{"compound": "Sc4Au4Sn3Ge", "space_group": "P-43m", "method": "AM05", "remark": "doubtful: it includes the strain energy of another functional's geometry", "mixing enthalpy with respect to F-43m ScAuSn and F-43m ScAuGe [meV atom⁻¹]": 9.347}